Calculated properties

Task: estimate the PET-OMat-S (machine-learned potential) result for BaLaPd2Sb2 (P-3m1).
Answer: cell volume per atom 28.3 A^3/atom

Q: What does WC give for InHgPdPt (Pmmm) (at 12 gigapascals)?
A: The DOS within ~0.2 eV of E_F is 0.414 states/eV per atom and the average v_F is 6.942 10⁵ m/s.

Task: estimate the r2SCAN result for RbSO₄F (P-1).
Answer: cell volume per atom 15.4 A^3/atom

Task: estimate the r2SCAN+rVV10 result for ZnY₆Sb₂ (P-62m).
Answer: net spin magnetic moment including spin–orbit interaction 6.08 μB per formula unit

Task: estimate the r2SCAN result for EuLi₂SiS₄ (I-42m).
Answer: size of the S NMR quadrupolar coupling C_Q 17.2 MHz and highest S NQR frequency 8.67 MHz

Q: What does r2SCAN give for SrAl5 (P6/mmm)?
A: The g(E_F) is 0.40 per eV per atom.

Q: What does r2SCAN+rVV10 shifted to the HSE06 gap give for ScK₂P₂S₇ (P-1)?
A: The refractive index at 589 nm in a direction 41° from the b axis is 2.18, the principal index of refraction at λ = 589 nm with vibration direction 52° from c is 2.30 and the index of refraction at 589 nm along a principal axis tilted 40° from a is 2.33.

Q: What does r2SCAN give for MnNiAl2 (P4/mmm)?
A: The ħω_p (intraband, unscreened) is 5.53 eV, the minimum Drude plasma frequency over polarization directions is 5.12 eV, the position of the lowest plasmon resonance is 18.40 eV, the plasmonic figure of merit −ε′/ε″ at 633 nm is 0.10, the solar energy absorption of an opaque layer is 42 % and the T_lum (film thickness 10 nm) is 34 %.

Task: estimate the r2SCAN result for LiYGe2O6 (C2/c).
Answer: electron effective mass along c 0.43 m0, effective electron mass along a* 0.50 m0 and electron effective mass m_e* along the b direction 0.52 m0

Task: estimate the PBEsol result for Sn₂AgYS₄ (P2/m) (remark: doubtful).
Answer: CBM effective mass 0.33 m0

Q: What does r2SCAN-L give for BaSrCuP2 (Cmc21) (+2% biaxial strain in the (001) plane)?
A: The computed band-gap energy is 0.00 eV.

Task: estimate the r2SCAN+rVV10 result for Bi₃Hf₄Te (Pmmn).
Answer: Hf 5d PDOS at E_F (states/eV/Hf atom) 0.48, Bi 6s PDOS at E_F (states/eV/Bi atom) 0.027, Bi 6p PDOS at E_F (states/eV/Bi atom) 0.33, Te 5s PDOS at E_F (states/eV/Te atom) 0.016 and Te 5p PDOS at E_F (states/eV/Te atom) 0.15